{"formula": "pyrochlore Sc2Si2O7", "sg": "Fd-3m", "xc": "a search for hops corrected in HSE06 (with a learned potential, which alone relaxed some or all structures)", "E_m (H_i, 3D, HSE06) [eV]": 0.59}